monoclinic PbMo$_3$(BO$_3$)$_4$ (space group C2) by HSE06 => theoretical band gap 1.07 eV
orthorhombic Ru$_2$CuAl$_3$ (space group Cmmm) by r2SCAN => states at the Fermi level per eV per atom of its element (Ru 4d) 0.46, states at the Fermi level per eV per atom of its element (Cu 3d) 0.15, states at the Fermi level per eV per atom of its element (Al 3p) 0.20
monoclinic Mg$_2$HgZnSe$_3$S (space group Cm), external pressure of 4.5 GPa by r2SCAN => mean electron effective mass 0.18 m_e
tetragonal SrPd$_2$Zn$_9$ (space group I4$_1$/amd) by r2SCAN => plasma frequency 3.79 eV, rms Fermi velocity 4.11 ×10⁵ m/s, resistivity times mean free path 15.9 ×10⁻¹⁶ Ω m², lowest plasma frequency 3.69 eV, highest plasma frequency 3.84 eV, resistivity times mean free path along best axis 15.5 ×10⁻¹⁶ Ω m²